Formula  Space group  Functional  Result
NaCl-type tin telluride  -  r2SCAN+rVV10  unit cell volume (8 atoms) 255.4 Å³
delafossite cuprous chromite  -  r2SCAN+U  unit cell volume (hexagonal axes, Z = 3) 130.8 Å³
Mn4Rh  I4/m, tetragonal  PBE  conventional cell volume 124.1 Å³; number of formula units Z 2
CdCl6RhTl  P312, trigonal  PET-OMAD-S (machine-learned potential)  unit cell volume 246.8 Å³; number of formula units Z 1; volume per atom 27.43 Å³
BCrMgY2  P4/mmm, tetragonal  PBEsol  cell volume 105.3 Å³; number of atoms in the cell 5
TiAu2  P2/m  r2SCAN  cell volume 103.4 Å³; number of formula units Z 2
B2LaOs2  Fddd, orthorhombic  r2SCAN+rVV10  volume of the conventional unit cell 610.8 Å³; number of formula units Z 8
Ga3AlN3As  P3m1  PBEsol  unit cell volume (8 atoms) 108.9 Å³